First-principles data

| compound | space group | theory | plasma frequency [eV] | rms Fermi velocity [×10⁵ m/s] | resistivity times mean free path [×10⁻¹⁶ Ω m²] | lowest plasma frequency [eV] | highest plasma frequency [eV] | resistivity times mean free path along best axis [×10⁻¹⁶ Ω m²] |
|---|---|---|---|---|---|---|---|---|
| TaNiSi | P21/m | r2SCAN meta-GGA | 1.73 | 1.65 | 29.8 | 1.40 | 1.92 | 23.2 |